DFT (LDA) gives Sr3PdAl3Ge2 in P-62m a conventional cell volume of 195.5 Å³, a number of atoms in the cell of 9 and a volume per atom of 21.72 Å³.

HSE06+D3 predicts that α-quartz GeO2 has a conventional cell volume (9 atoms) of 120.5 Å³.

DFT-r2SCAN predicts that BiF3 in No. 194 has a conventional cell volume of 103.1 Å³, a number of atoms in the cell of 8 and a volume per atom of 12.89 Å³.

DFT-r2SCAN predicts that Sn2Si6C7Ge in No. 160 has a conventional cell volume (hexagonal axes) of 613.5 Å³ and a number of atoms in the cell of 48.